| Formula | Symmetry | Functional | Result |
|---|---|---|---|
| lanthanum rhodium gallium boride (La₂Rh₅GaB₂) | P4/mbm | r²SCAN | Ga quadrupolar coupling magnitude 26.1 MHz; maximum gallium nuclear quadrupole resonance (NQR) frequency 13.0 MHz; principal EFG component Vzz at the B site -0.38 ×10²¹ V/m²; (Vxx − Vyy)/Vzz at the B site 0.78; B quadrupolar coupling magnitude 0.373 MHz; maximum boron nuclear quadrupole resonance (NQR) frequency 0.205 MHz |
| rubidium potassium mercury fluoride (Rb₂KHgF₆) | P1̄ | r²SCAN | K quadrupolar coupling magnitude 2.36 MHz; maximum potassium nuclear quadrupole resonance (NQR) frequency 1.25 MHz |